DFT results

At the PET-MAD-S 1.6 (machine-learned potential) level, V$_5$Sn in Cmmm, no. 65 shows a volume per atom of 14.5 A^3/atom. According to r²SCAN, Y2Co2Ru in C2/c has an E$_{form}$ of -0.16 eV atom⁻¹.